{"formula": "hexagonal LaPdAu₄", "sg": "P-6m2, no. 187", "xc": "DFT (r2SCAN)", "plasma frequency [eV]": 4.7, "r.m.s. band velocity at the Fermi level [×10⁶ m/s]": 0.62, "logarithmic average phonon frequency ω_log [meV]": 4.6, "ħω̄_2 [meV]": 7.1, "Eliashberg function moment 2∫ω α²F(ω) dω [meV²]": 32, "λ-weighted median phonon energy [meV]": 4.5}
{"formula": "EuAl2Si2O8", "sg": "P-3", "xc": "r2SCAN shifted to the HSE06 gap", "refractive index n (λ → ∞)": 1.56, "high-frequency dielectric constant": 2.44, "refractive index n (λ = 589 nm)": 1.58, "long-wavelength birefringence": 0.005, "birefringence value (Δn) at λ = 589 nm": 0.005, "Abbe's number": 56}
{"formula": "triclinic C₉H₁₀ClN₃O₅Ru", "sg": "P-1, no. 2", "case": "99Ru Mössbauer spectrum", "xc": "r2SCAN+rVV10", "Ru Mössbauer isomer shift with respect to ruthenium metal [mm/s]": -0.08, "quadrupolar coupling constant at the Ru nucleus [mm/s]": 0.60, "principal EFG component V_zz at the Ru site [×10²¹ V/m²]": 7.71, "(V_xx − V_yy)/V_zz at the Ru site": 0.73}
{"formula": "Ca2MoO5", "sg": "C2", "xc": "DFT (r2SCAN)", "vibrational free energy at 50 K [meV/atom]": 66, "vibrational free energy at 100 K [meV/atom]": 65, "vibrational free energy at 200 K [meV/atom]": 55, "vibrational free energy at 298 K [meV/atom]": 39, "vibrational free energy at 600 K [meV/atom]": -49, "vibrational free energy at 1000 K [meV/atom]": -220}
{"formula": "orthorhombic Mn₆Co₅Ni", "sg": "Immm, no. 71", "case": "neutral missing Mn atom (VMn) (next to 7 Co and 1 Ni), 24-atom cell, from the pure elements", "xc": "PET-OMat-S (machine-learned potential)", "ΔE_f [eV]": 2.42}
{"formula": "W3AgO8", "sg": "C2/m", "xc": "DFT-PBEsol", "formation energy from the elements [eV atom⁻¹]": -1.71}
{"formula": "Ni2Pd4Cu3In3", "sg": "P3m1", "xc": "DFT-PBEsol", "cell volume per atom [Å^3/atom]": 14.4}
{"formula": "K2LaInBr6", "sg": "P21/c", "xc": "r2SCAN+rVV10", "nearest-neighbour bond length d(La–Br) [Å]": 2.93, "nearest-neighbour bond length d(In–Br) [Å]": 3.20, "nearest-neighbour bond length d(K–Br) [Å]": 3.26}
{"formula": "orthorhombic YTiRuO₆", "sg": "Pna2₁, no. 33", "xc": "DFT (r2SCAN)", "lowest zone-center optical phonon frequency [cm^-1]": 88}
{"formula": "hexagonal BaZnSiO₄", "sg": "P6₃, no. 173", "case": "electrons", "xc": "r2SCAN+SOC", "(PF/τ)_max (300 K) [×10¹⁰ W/(m K² s)]": 2.8, "(PF/τ)_max (600 K) [×10¹⁰ W/(m K² s)]": 8.8, "(PF/τ)_max (900 K) [×10¹⁰ W/(m K² s)]": 16}
{"formula": "monoclinic SrVSi₂O₆", "sg": "C2/c, no. 15", "case": "neutral missing Si atom (Va_Si)", "xc": "r2SCAN+U", "M_tot(with vacancy) − M_tot(pristine) [μ_B]": 2}
{"formula": "orthorhombic ScPS₄", "sg": "Pnna, no. 52", "xc": "hybrid DFT (HSE06)", "calculated energy gap [eV]": 3.10}